Computed values

Q: What does r2SCAN+rVV10 give for RhSbS in Pca21?
A: The volume of the conventional unit cell is 221.5 Å³ and the number of formula units Z is 4.

Task: estimate the GGA-PBEsol result for Co3NiCu3 in I4mm.
Answer: cell volume 151.1 Å³ and number of formula units Z 2

Task: estimate the MS-PBEl result for tetragonal Pt$_{5}$AlGa intermetallic in P4/mmm.
Answer: unit cell volume (7 atoms) 107.5 Å³

Q: What does SevenNet-0 (machine-learned potential) give for beta1-Cu$_{3}$Al?
A: The unit-cell volume (Z = 4) is 198.4 Å³.

Task: estimate the GGA-PBE result for rhombohedral indium aluminum oxide InAlO$_{3}$ in R3c.
Answer: cell volume V (hexagonal axes, Z = 6) 316.2 Å³ and volume per atom 10.54 Å³

Q: What does r²SCAN give for Y2ZrFe9 in R-3m?
A: The unit cell volume (hexagonal axes) is 549.0 Å³ and the number of atoms in the cell is 36.

Q: What does r2SCAN+U give for orthorhombic vanadium oxide V$_{3}$O$_{4}$ in Fdd2?
A: The cell volume (56 atoms) is 570.6 Å³.

Q: What does r²SCAN give for tetragonal indium aluminum telluride InAlTe$_{2}$ in I4/mcm?
A: The unit cell volume is 501.0 Å³ and the number of atoms in the cell is 16.

Task: estimate the SevenNet-l3i5 (machine-learned potential) result for rhombohedral lanthanum yttrium aluminum selenide LaYAl$_{2}$Se$_{6}$ in R32.
Answer: conventional cell volume (hexagonal axes, 30 atoms) 716.6 Å³

Task: estimate the GGA-PBEsol result for SnGe4Se3Te2 in I4mm.
Answer: unit cell volume 495.5 Å³ and number of formula units Z 2

Q: What does PBE+D3(BJ) give for trigonal zirconium tin selenide ZrSn$_{3}$Se$_{8}$ in P-3m1?
A: The cell volume V is 302.7 Å³ and the number of formula units Z is 1.

Q: What does PBE+D3(BJ) give for orthorhombic iridium(IV) sulfide (IrS$_{2}$) in Pnma?
A: The cell volume (Z = 8) is 397.2 Å³.

Q: What does r²SCAN give for tetragonal Zr$_{4}$CuAl intermetallic in P4/mmm?
A: The cell volume (Z = 1) is 120.1 Å³.

Task: estimate the r²SCAN result for CaAcGe3 in Cmcm.
Answer: cell volume 513.6 Å³ and number of atoms in the cell 20

Task: estimate the r2SCAN+rVV10 result for orthorhombic lanthanum nickel tin sulfide La$_{2}$NiSnS$_{6}$ in Pmn2$_{1}$.
Answer: cell volume V (Z = 2) 414.0 Å³

Task: estimate the GGA-PBEsol result for orthorhombic titanium vanadium oxide TiVO$_{4}$ in Cmmm.
Answer: cell volume (12 atoms) 120.5 Å³

Task: estimate the PET-OMAD-S (machine-learned potential) result for trigonal In$_{2}$Ga$_{4}$NSb$_{5}$ in P3m1.
Answer: unit-cell volume 330.0 Å³, number of atoms in the cell 12 and volume per atom 27.50 Å³

Task: estimate the optB86b-vdW result for CaCl2-type CaBr2 in Pnnm.
Answer: volume of the conventional unit cell 192.5 Å³, number of formula units Z 2 and volume per atom 32.09 Å³

Q: What does r2SCAN+rVV10 give for orthorhombic Nb$_{2}$SeO$_{6}$ in Cmm2?
A: The unit-cell volume is 275.4 Å³, the number of formula units Z is 2 and the volume per atom is 15.30 Å³.

Q: What does MACE-MPA-0 (machine-learned potential) give for orthorhombic lanthanum lutetium iridium telluride LaLu$_{5}$IrTe$_{2}$ in Amm2?
A: The cell volume V is 479.1 Å³ and the number of formula units Z is 2.

Q: What does r²SCAN give for LaRuSi3 in I4mm?
A: The unit cell volume (10 atoms) is 181.0 Å³.

Q: What does SevenNet-l3i5 (machine-learned potential) give for CrCo2Si in Fm-3m?
A: The conventional cell volume (Z = 4) is 178.9 Å³.

Q: What does r²SCAN give for tetragonal RbSn intermetallic in P4$_{2}$/nmc?
A: The volume of the unit cell (16 atoms) is 710.2 Å³.

Q: What does GGA-PBEsol give for monoclinic lithium gallium aluminum oxide Li$_{2}$GaAlO$_{4}$ in C2/m?
A: The unit-cell volume is 135.4 Å³ and the number of atoms in the cell is 16.